compound	space group	method	result
NiAs-type PtPb	-	PET-OMAD-S (machine-learned potential)	cell volume V (4 atoms) 87.84 Å³
monoclinic In2AlPAs2	Cm, #8	r2SCAN+D3(BJ)	cell volume V 303.3 Å³; number of formula units Z 2; volume per atom 25.28 Å³
triclinic C10H10AuN2S8	P-1, #2	rev-vdW-DF2	cell volume V (Z = 2) 819.5 Å³
monoclinic Pd4Ag3	C2/m, #12	DFT-PBEsol	cell volume V 215.0 Å³; number of formula units Z 2
Pt2IrZn	Cmmm	DFT-r2SCAN	cell volume V 116.0 Å³; number of formula units Z 2
orthorhombic BeSiP2	Pna21, #33	SevenNet-0 (machine-learned potential)	cell volume V (Z = 4) 269.2 Å³
BeCu2Br4	I-42m	DFT-HSE06	cell volume V (14 atoms) 346.9 Å³
orthorhombic Na2AuBi	Cmcm, #63	DFT-r2SCAN	cell volume V 424.3 Å³; number of atoms in the cell 16